First-principles data

Within r²SCAN+rVV10, a-Si89B11 (2.244 g/cm3) (remark: a learned potential made the glass; this method failed its lab check; its conductivities tend to be low) is found to have an Allen-Feldman thermal conductivity at 300 K of 0.765 W m⁻¹ K⁻¹ and a thermal diffusivity (300 K) of 0.451 mm²/s.
Within r²SCAN+U, Na3ScCr2O6 [C2/m] is found to have an electron DOS effective mass of 7.7 m_e, an effective density of states for electrons at T = 300 K of 5.3e+20 per cm³, a spacing of the two lowest conduction bands in the spin channel of the CBM of 0.03 eV, a hole effective mass of 6.4 m_e, a hole density-of-states effective mass of 9.6 m_e and an effective valence band density of states (300 K) of 7.4e+20 per cm³.
Within r²SCAN+U+rVV10, Fe9O11(OH)4Br [P1] is found to have a ρ of 4.09 g cm⁻³ and a formation energy with respect to competing phases of 58 meV atom⁻¹.
Within TPSS, SrRhO3 [P6_3/mmc] is found to have a DOS near E_F (about ±0.2 eV) of 0.461 states/eV per atom.
Within r²SCAN+rVV10, NaAsBr4 [C2/c] is found to have a volume of 29.5 Å³ per atom.
Within r²SCAN+rVV10, Ni2B(110) grown on Pt2Si(101) is found to have a separation work of 4.34 J/m², a shortest interatomic distance across the interface of 2.30 Å and a contact potential difference (CPD) of -0.25 eV.
Within r2SCAN, LaCoGa4 [Cmcm] is found to have an absorption cross section per unit volume of a small sphere in water from 400 to 700 nm of 13 μm²/μm³ and an absorption cross section per unit volume of a small sphere in water from 700 to 1350 nm of 4.4 μm²/μm³.
Within r²SCAN with HSE06 band edges, In on the La site in SrLaInO4 [Pca2_1] (optimal growth conditions for forming the defect) is found to have an energy of defect formation with the Fermi level at the gap centre of 0.93 eV.
Within r2SCAN, Sr6CuAg2 [C2/m] is found to have an interband part of Im ε(ω) at a photon energy of 0.5 eV of 62, an interband part of Im ε(ω) at a photon energy of 0.75 eV of 46, an interband part of Im ε(ω) at a photon energy of 1 eV of 33, an interband part of Im ε(ω) at a photon energy of 1.25 eV of 20, an interband part of Im ε(ω) at a photon energy of 1.5 eV of 14 and an interband part of Im ε(ω) at a photon energy of 2 eV of 5.4.
Within r2SCAN, Cu2HfSeS2 [C2/m] is found to have a 46 component of the elastic stiffness tensor in Voigt notation of 1.7 GPa.
Within r²SCAN+rVV10, RbFeS2 [C2/c] (absolute temperature 600 K) is found to have a lattice thermal conductivity along the a axis of 0.75 W m⁻¹ K⁻¹, a κ_lat (b axis) of 0.44 W m⁻¹ K⁻¹ and a c-axis lattice thermal conductivity of 2.0 W m⁻¹ K⁻¹.
Within DD-RSH-CAM, S on Hg's site in HgBeS2 [Pna21] (remark: further charges may be stable) is found to have a (+/2+) thermodynamic transition level above the valence band edge of 0.30 eV, a (+/2+) thermodynamic transition level below the conduction band edge of 2.65 eV, a (0/+) thermodynamic transition level above the valence band edge of 0.88 eV, a (0/+) thermodynamic transition level below the conduction band edge of 2.06 eV, a (2-/0) thermodynamic transition level above the valence band edge of 1.96 eV and a (2-/0) thermodynamic transition level below the conduction band edge of 0.98 eV.
RbDyZnTe3 [Cmcm] was studied in r²SCAN+rVV10, where its constant-volume specific heat (Cv, 298 K) equals 0.210 J/g·K.
Within r2SCAN, Ca3Ni4In2 [C2/m] is found to have a formation energy of -0.24 eV atom⁻¹.
Holes in MgSb2O6 [P42/mnm] was studied in r²SCAN+SOC, where its absolute Seebeck coefficient S(T = 300 K) at doping level N = 1e+18 cm⁻³ equals 550 μV/K, its absolute Seebeck coefficient S(T = 300 K) at doping level N = 1e+19 cm⁻³ equals 353 μV/K and its absolute Seebeck coefficient S(T = 300 K) at doping level N = 1e+20 cm⁻³ equals 170 μV/K.
rutile-type ZrO2 was studied in MACE-MPA-0 (machine-learned potential), where its total energy with respect to the P3121 structure equals -278.7 meV atom⁻¹.
NaHSeO4 [P21/c] was studied in r2SCAN, where its magnitude of C_Q(H) equals 0.193 MHz, its highest NQR transition frequency for H equals 0.153 MHz, its selenium electric field gradient (V_zz) equals 10.7 ×10²¹ V/m² and its asymmetry parameter η of the Se EFG tensor equals 0.21.
Within r²SCAN+rVV10, C10H8Br4Cu2S8 [P2_1/c] is found to have a wavelength of the reflectance dip of 690 nm and a dip reflectivity R_dip of 10 %.
Within r²SCAN with HSE06's shift, amorphous 74.2SnO2-15.7Al2O3-10.1Ga2O3 (mol%) (remark: a learned potential made the glass) is found to have a real part of the refractive index at 633 nm of 1.970.
Within r²SCAN+rVV10, C7H7N3O6 [P-1] is found to have an electron DOS effective mass of 6.7 m_e, an effective density of states for electrons at T = 300 K of 4.4e+20 per cm³, an energy difference between the first and second conduction bands of 0.04 eV, a hole effective mass of 4.9 m_e, a hole density-of-states effective mass of 8.5 m_e and an effective valence band density of states (300 K) of 6.2e+20 per cm³.
Mg2Au4ZnAl [R-3m] was studied in r2SCAN, where its real relative permittivity (n² − k²) at 633 nm equals -20 and its absorptive part ε_2 of the complex permittivity for 633 nm light equals 29.
Interstitial Ta in β-Si3N4 (optimal growth conditions for forming the defect) was studied in r²SCAN with HSE06 band edges, where its energy of defect formation with the Fermi level at the gap centre equals 6.76 eV.
The (203) surface of K3RhHfSb3F24 [Pmm2] was studied in r2SCAN (remark: perhaps lowered by a distortion), where its E_surf equals 0.19 J/m².
Within r2SCAN, Dy2Rh3Si5 [C2/c] is found to have a CIELAB lightness L* of 72, a CIELAB red-green coordinate a* of 0.00, a CIELAB b* (+ yellow, − blue) of 3 and a CIELAB chroma C* of 3.
Fr2RbAgF6 [Fm-3m] was studied in r2SCAN, where its E_above_hull equals 0.0 meV atom⁻¹, its ρ equals 5.88 g cm⁻³ and its E_form (SOC) equals -2.323 eV atom⁻¹.
Within r²SCAN+rVV10, P63mc ZnO(10-10) on R-3c Al2O3(01-12) (remark: this method missed its lab check) is found to have a conduction band offset E_c(ZnO) − E_c(Al2O3) of -4.50 eV.
Y3Ni4In2 [C2/m] was studied in r2SCAN, where its density of states at the Fermi energy equals 0.66 per eV per atom.
Cs2LiSbCl6 [Fm-3m] was studied in r²SCAN+rVV10, where its calculated E_g^dir (with SOC) equals 3.53 eV.
TiNbTe4 [C2/m] was studied in r²SCAN+D4, where its exfoliation energy equals 18.6 meV/Å^2 and its non-dispersion part of the exfoliation energy equals 6.4 meV/Å^2.
Within r2SCAN, BaSbF7 [P-1] is found to have a strongest infrared line wavenumber of 649 cm⁻¹, an intensity of the strongest infrared line of 280 km/mol, a total infrared intensity of 1744 km/mol and a highest LO frequency of the IR-active modes of 691 cm⁻¹.
Within r2SCAN, MgZrInGa [Pmmm] is found to have an average Bader volume of Mg of 6.4 Å3, an average Bader volume of Zr of 18.9 Å3, an average Bader volume of In of 28.1 Å3 and an average Bader volume of Ga of 25.2 Å3.
Sr2Pd3ZnGe4 [P-4m2] was studied in r2SCAN, where its number of 4d electrons per palladium atom in filled states equals 9.3, its palladium 4d band centre (filled states only, Fermi level at zero) equals -3.50 eV, its number of 3d electrons per zinc atom in filled states equals 10, its zinc 3d band centre (filled states only, Fermi level at zero) equals -7.45 eV, its number of 4s electrons per germanium atom in filled states equals 1.6 and its germanium 4s band centre (filled states only, Fermi level at zero) equals -8.57 eV.